[r2SCAN meta-GGA] V2Fe3Ni4 in C2/m: site-projected magnetic moment of V = -1.32 μB
[r2SCAN meta-GGA] Zr3AuS in Cmcm: zirconium 4d density of states at the Fermi energy per eV per zirconium atom = 1.17, gold 5d density of states at the Fermi energy per eV per gold atom = 0.20, sulfur 3p density of states at the Fermi energy per eV per sulfur atom = 0.039
[HSE06 hybrid DFT] brownmillerite Sr₂In₂O₅ in Ima2, Cl_O, 8c (0.14, 0.08, 0.44): (+/0) defect level above the top of the valence band = 2.28 eV, (+/0) defect level below the bottom of the conduction band = 0.03 eV, (0/-) defect level above the top of the valence band = 2.28 eV, (0/-) defect level below the bottom of the conduction band = 0.03 eV
[HSE06 + SOC] AgNbO3 in Pm-3m, electrons: absolute Seebeck coefficient S(T = 900 K) at doping level N = 1e+18 cm⁻³ = -723 μV K⁻¹, absolute Seebeck coefficient S(T = 900 K) at doping level N = 1e+19 cm⁻³ = -525 μV K⁻¹, absolute Seebeck coefficient S(T = 900 K) at doping level N = 1e+20 cm⁻³ = -328 μV K⁻¹, absolute Seebeck coefficient S(T = 900 K) at doping level N = 1e+21 cm⁻³ = -140 μV K⁻¹
[r²SCAN+rVV10] Ca1 Sb1 Sn2 in P4/mmm: calcium 3d density of states at the Fermi energy per eV per calcium atom = 0.31, tin 5s density of states at the Fermi energy per eV per tin atom = 0.067, tin 5p density of states at the Fermi energy per eV per tin atom = 0.51, antimony 5s density of states at the Fermi energy per eV per antimony atom = 0.056, antimony 5p density of states at the Fermi energy per eV per antimony atom = 0.35
[r²SCAN + SOC] tantalum dioxide in I4₁/a, positive charge carriers (holes) (remark: The undoped crystal's own electrons and holes change the coefficient by 10 μV/K or more up to 10¹⁹ per cm³ at 600 K and up to 10²⁰ at 900 K, and the second set's often at heavier doping and lower temperature too. Those values, of which some even have their sign reversed, hang on the gap, and on giving electrons and holes the same relaxation time. r2SCAN usually makes a gap too narrow. HSE06 gives these bands a gap of 1.32 eV; The holes are so heavy that they may hop rather than move in bands, which the calculation assumes): absolute Seebeck coefficient S(T = 900 K) at doping level N = 1e+18 cm⁻³ = -212 μV K⁻¹, absolute Seebeck coefficient S(T = 900 K) at doping level N = 1e+19 cm⁻³ = -143 μV K⁻¹, absolute Seebeck coefficient S(T = 900 K) at doping level N = 1e+20 cm⁻³ = 300 μV K⁻¹, absolute Seebeck coefficient S(T = 900 K) at doping level N = 1e+21 cm⁻³ = 254 μV K⁻¹
[r2SCAN meta-GGA] Ga3 La2 Mg1 Rh4 in P-4m2: bulk modulus = 115 GPa
[r2SCAN meta-GGA] Au1 Ca3 Pd1 in P2₁/c: average Bader volume of Ca = 16.5 Å3, average Bader volume of Pd = 41.3 Å3, average Bader volume of Au = 46.0 Å3
[r²SCAN + SOC] Ge1 Na2 O4 Zn1 in Pc, positive charge carriers (holes) (remark: The holes are so heavy that they may hop rather than move in bands, which the calculation assumes): maximum S²σ/τ at room temperature = 10 ×10¹⁰ W/(m K² s), maximum S²σ/τ at 600 K = 12 ×10¹⁰ W/(m K² s), maximum S²σ/τ at 900 K = 12 ×10¹⁰ W/(m K² s)
[r2SCAN meta-GGA] Ba3ScZn4 in P4/mmm: formation energy per atom = -0.14 eV/atom
[r²SCAN+U] Cu2 Fe3 O24 P6 Ti1 in P1: average Bader charge of Cu = 1.38 e, average Bader charge of Fe = 2.07 e, average Bader charge of Ti = 2.49 e, average Bader charge of P = 3.90 e, average Bader charge of O = -1.45 e
[r2SCAN meta-GGA] TiTa2Ir3 in Cmmm: EFG tensor eigenvalue Vzz for Ti = 0.75 ×10²¹ V/m², EFG asymmetry (Ti) = 0.17, unsigned quadrupole coupling constant (QCC) of Ti = 4.46 MHz, frequency of the uppermost Ti NQR line = 0.953 MHz
[r²SCAN+rVV10] Br2 Cs8 O3 in C2/m: E_above_hull = 59 meV atom⁻¹, cohesive energy of the solid = 2.79 eV/atom, theoretical density = 4.07 g/cm^3
[r2SCAN meta-GGA] Ir1 La1 in Pnma: abs. cross section per particle volume (small sphere in water, 400–700 nm) = 10 μm²/μm³, abs. cross section per particle volume (small sphere in water, 700–1350 nm) = 2.8 μm²/μm³
[GFN1-xTB (tight binding)] 3R-niobium disulfide, [11-20]–[0001] shear strain: +3% (remark: doubtful: it relaxed to a cell whose proportions differ from the given one's by over 8%): wavenumber of the lowest-lying optical phonon at the Brillouin zone centre (negative if imaginary) = 148.1 cm⁻¹
[r²SCAN with HSE06 band edges] CsBiF6 in R-3, interstitial H, in the growth that favours it most: ΔEf(q = +1) with the Fermi energy at the VBM = -2.32 eV, ΔEf(q = 0) with the Fermi energy at the VBM = 1.26 eV, ΔEf(q = -1) with the Fermi energy at the VBM = 5.92 eV
[r2SCAN meta-GGA] ordered Ba₀.₅Ca₀.₅ZnGa in P-3m1: ρab (phonon-limited, 300 K) = 32.80 uOhm cm, ρph(300 K) along c = 42.31 uOhm cm, electron-phonon mass enhancement parameter λ = 0.353, conduction-electron mean free path at room temperature = 7.302 nm
[r²SCAN+U] O6 Sb1 Sc1 V1 in C2/c, absolute temperature 300 K: κ_lat = 6.2 W m-1 K-1, κ_lat without phonon-isotope scattering = 6.3 W m-1 K-1, lattice thermal conductivity at a grain size of 100 nm = 4.3 W m-1 K-1, phonon thermal diffusivity = 2.3 mm²/s, volumetric specific heat at constant volume = 2.71 MJ/(m³ K), anharmonic phonon linewidth as a percentage of phonon frequency (weighted by heat capacity) = 2.1
[r²SCAN+rVV10] RuPS in P21/c, (001) surface: surface energy per unit area = 1.64 J m-2
[HSE06 hybrid DFT] Cl5 Cs2 Nb1 Se1 in I4mm, Te_Se, sublattice concentration 1/4: calculated largest eigenvalue gap in the neighborhood of the Fermi level = 2.260 eV, calculated energy separation between the highest filled and lowest empty states = 2.260 eV
[r²SCAN+rVV10] CaAg2SnS4 in I-42m: bulk modulus = 49 GPa
[r2SCAN meta-GGA] ordered Ta₁.₅Nb₀.₅WZn in I4mm: theoretical density = 14.35 g/cm^3, mean distance to the closest neighbouring atom = 2.770 Å, a = 4.638 Å, lattice parameter c = 12.20 Å, mean bond length at the Nb site for 14-fold coordination = 2.961 Å, mean bond length at the Ta site for 14-fold coordination = 2.958 Å
[HSE06 + SOC] SrSiF6 in R-3m, holes: absolute Seebeck coefficient S(T = 600 K) at doping level N = 1e+18 cm⁻³ = 732 μV K⁻¹, absolute Seebeck coefficient S(T = 600 K) at doping level N = 1e+19 cm⁻³ = 533 μV K⁻¹, absolute Seebeck coefficient S(T = 600 K) at doping level N = 1e+20 cm⁻³ = 337 μV K⁻¹, absolute Seebeck coefficient S(T = 600 K) at doping level N = 1e+21 cm⁻³ = 153 μV K⁻¹
[HSE06 hybrid DFT] Ag1 Mg3 Sr4(110) surface in P4/mmm, 14.3 Å thin film: DOS within ~0.2 eV of EF = 0.722 states/eV per atom
[r²SCAN + SOC] ordered AgGaTe₀.₅Se₁.₅ in C2, electrons in the conduction band: absolute Seebeck coefficient S(T = 300 K) at doping level N = 1e+18 cm⁻³ = -203 μV K⁻¹, absolute Seebeck coefficient S(T = 300 K) at doping level N = 1e+19 cm⁻³ = -68 μV K⁻¹
[r2SCAN meta-GGA] Mn1 Pd5 Pt6 in Immm: average Bader volume of Mn = 9.7 Å3, average Bader volume of Pd = 14.1 Å3, average Bader volume of Pt = 16.7 Å3
[r2SCAN meta-GGA] Pr2 S5 Sn1 in Pbam, absolute temperature 600 K: 50% quantile of the κL-weighted phonon frequency distribution = 66 cm⁻¹, 90% quantile of the κL-weighted phonon frequency distribution = 157 cm⁻¹
[r2SCAN meta-GGA] Ag1 Mg1 O4 P1 in P-1: density-of-states mass of conduction electrons = 0.59 m_e, effective density of states in the conduction band at room temperature = 1.1e+19 cm⁻³, energy separation between the two lowest conduction bands = 1.55 eV, effective mass of holes = 3.5 m_e, mh* (DOS) = 3.2 m_e, VB effective density of states at room temperature = 1.4e+20 cm⁻³
[r²SCAN+rVV10] amorphous La80Mg12Sr8 oxynitride with 6% N (remark: a learned potential made the glass): κ_min (Cahill-Pohl, 300 K) = 0.68 W m-1 K-1, Cahill–Pohl κ_min in the high-temperature limit = 0.73 W m-1 K-1, longitudinal wave velocity = 4.32 km/s, transverse speed of sound = 2.20 km/s
[r²SCAN+rVV10] Rb1 Te2 Y1 in P6₃/mmc, absolute temperature 300 K: κL along a = 3.1 W m-1 K-1, lattice thermal conductivity along the b axis = 3.1 W m-1 K-1, lattice thermal conductivity along [001] = 2.0 W m-1 K-1
[r2SCAN meta-GGA] Fe3Rh4Si in I4/mmm: worst-axis ρ0λ = 16.7 ×10⁻¹⁶ Ω m², current spin polarisation P = 64 %
[HSE06 hybrid DFT] Cs2CoSeSF in Cm, +2% uniaxial strain along [11-20], other dimensions held: mean distance to the closest neighbouring atom = 2.661 Å, minimum distance from Co to its nearest neighbors = 2.403 Å, maximum distance from Co to its first-shell neighbors = 2.480 Å